Calculated properties

ScZr9O20 in P1
functional: r2SCAN meta-GGA
ΔE<sub>hull</sub>: 74 meV atom⁻¹
cohesive energy of the solid: 7.35 eV per atom
D(E<sub>F</sub>): 0.24 per eV per atom
bare Sommerfeld coefficient: 17.1 mJ/(mol K²)
crystal density: 5.81 g cm⁻³

triclinic CoSb<sub>2</sub>S<sub>2</sub>O<sub>4</sub>F<sub>12</sub> in P-1
functional: r2SCAN+U+rVV10
50 K vibrational entropy: 80 J/(mol K)
100 K vibrational entropy: 200 J/(mol K)
200 K vibrational entropy: 403 J/(mol K)
298 K vibrational entropy: 554 J/(mol K)
600 K vibrational entropy: 869 J/(mol K)
1000 K vibrational entropy: 1124 J/(mol K)

orthorhombic Co<sub>5</sub>Ga<sub>3</sub>Sn<sub>2</sub> in Cmcm
functional: r2SCAN meta-GGA
ΔE<sub>hull</sub>: 97 meV atom⁻¹
cohesive energy of the solid: 3.88 eV per atom
D(E<sub>F</sub>): 0.58 per eV per atom
bare Sommerfeld coefficient: 13.7 mJ/(mol K²)
crystal density: 8.63 g cm⁻³
formation energy per atom including spin-orbit coupling: -0.016 eV per atom

CaNiAl3 in I4mm
functional: r2SCAN meta-GGA
ΔE<sub>hull</sub>: 106 meV atom⁻¹
cohesive energy of the solid: 3.89 eV per atom
D(E<sub>F</sub>): 0.45 per eV per atom
bare Sommerfeld coefficient: 5.35 mJ/(mol K²)
crystal density: 3.24 g cm⁻³

orthorhombic CsAg<sub>4</sub>Cl<sub>7</sub> in Immm
functional: r2SCAN+rVV10
heat capacity C<sub>v</sub> at 50 K: 145 J/(mol K)
heat capacity C<sub>v</sub> at 100 K: 230 J/(mol K)
heat capacity C<sub>v</sub> at 200 K: 277 J/(mol K)
heat capacity C<sub>v</sub> at 298 K: 289 J/(mol K)
heat capacity C<sub>v</sub> at 600 K: 296 J/(mol K)
heat capacity C<sub>v</sub> at 1000 K: 299 J/(mol K)

rhombohedral BaCuZnGa in R3m
functional: r2SCAN meta-GGA
ΔE<sub>hull</sub>: 47 meV atom⁻¹
cohesive energy of the solid: 2.84 eV per atom
D(E<sub>F</sub>): 0.53 per eV per atom
bare Sommerfeld coefficient: 5.00 mJ/(mol K²)
crystal density: 5.91 g cm⁻³

tetragonal RuGa<sub>2</sub> in I4/mmm
functional: PET-OMAD-S (machine-learned potential)
S(298.15 K): 95.19 J/(mol K)

orthorhombic LuCrB<sub>4</sub> in Pbam
functional: r2SCAN meta-GGA
ΔE<sub>hull</sub>: 0.0 meV atom⁻¹
cohesive energy of the solid: 6.16 eV per atom
D(E<sub>F</sub>): 0.03 per eV per atom
bare Sommerfeld coefficient: 0.48 mJ/(mol K²)
crystal density: 7.95 g cm⁻³

Al2B4N5P in R3
functional: r2SCAN meta-GGA
minimum optical phonon frequency ω<sub>min</sub> at the Γ point (imaginary modes negative): 252.1 1/cm
isotropically averaged linear thermal expansion coefficient (TEC) at room temperature: 3.322 ppm/°C
average Grüneisen parameter at room temperature: 0.862
isobaric heat capacity C<sub>p</sub> at room temperature: 157.2 J/(mol K)
S(298.15 K): 93.71 J/(mol K)

orthorhombic PS<sub>2</sub>F in Pnna
functional: r2SCAN+rVV10
heat capacity C<sub>v</sub> at 50 K: 18.4 J/(mol K)
heat capacity C<sub>v</sub> at 100 K: 38.0 J/(mol K)
heat capacity C<sub>v</sub> at 200 K: 65.6 J/(mol K)
heat capacity C<sub>v</sub> at 298 K: 79.2 J/(mol K)
heat capacity C<sub>v</sub> at 600 K: 93.2 J/(mol K)
heat capacity C<sub>v</sub> at 1000 K: 97.2 J/(mol K)

orthorhombic Mg<sub>6</sub>Ga<sub>5</sub>Bi in Cmmm
functional: r2SCAN meta-GGA
ΔE<sub>hull</sub>: 102 meV atom⁻¹
cohesive energy of the solid: 2.33 eV per atom
D(E<sub>F</sub>): 0.36 per eV per atom
bare Sommerfeld coefficient: 10.2 mJ/(mol K²)
crystal density: 4.88 g cm⁻³
formation energy per atom including spin-orbit coupling: -0.093 eV per atom

tetragonal PrCoGe<sub>3</sub> in I4mm, (100) face, film 4.2 angstroms in thickness
functional: PBEsol+DMFT
Sommerfeld coefficient: 13.315 mJ/(mol K²)